First-principles data

We ran r²SCAN+rVV10 on amorphous Hf42Ti35La18Si5 oxide (remark: a learned potential made the glass) and found that its optical dielectric constant is 4.50 and its relative permittivity ε_r (static) is 23.1.
We ran r²SCAN+rVV10 on amorphous ITZO (Zn:In:Sn = 58:23:19) (remark: a learned potential made the glass) and found that its optical dielectric constant is 4.42 and its relative permittivity ε_r (static) is 15.9.
When amorphous germanium-antimony-selenium (14 at.% Ge, 23 at.% Sb and 63 at.% Se) is calculated with r²SCAN+rVV10 (remark: a learned potential made the glass), the optical dielectric constant is 8.28 and the relative permittivity ε_r (static) is 17.5.
When amorphous Al-Ge-Zr-O (cation ratio Al:Ge:Zr = 48:40:12) is calculated with r²SCAN+rVV10 (remark: a learned potential made the glass), the optical dielectric constant is 3.20 and the relative permittivity ε_r (static) is 9.97.
When amorphous Si55Y40B5 oxynitride with 43% N is calculated with r²SCAN+rVV10 (remark: a learned potential made the glass), the optical dielectric constant is 3.74 and the relative permittivity ε_r (static) is 12.5.
We ran r²SCAN+rVV10 on amorphous IGZO (In:Zn:Ga = 38:36:26) (remark: a learned potential made the glass) and found that its optical dielectric constant is 4.18 and its relative permittivity ε_r (static) is 14.2.
When amorphous Ta77Ti16Nb7 oxide is calculated with r²SCAN+rVV10 (remark: a learned potential made the glass), the optical dielectric constant is 4.60 and the relative permittivity ε_r (static) is 22.7.